Computed values

YMn3Ni2 (space group Cmmm)
functional: DFT (r2SCAN)
absorption of a small sphere in water (400 to 700 nm): 16 μm²/μm³
absorption of a small sphere in water (700 to 1350 nm): 5.1 μm²/μm³

rhombohedral As2Te2Se (space group R-3m, No. 166), v(Te), optimal growth conditions for forming the defect
functional: r2SCAN+rVV10 with HSE06 band edges
remark: further charges may be stable
formation energy with Fermi level in mid gap: 0.94 eV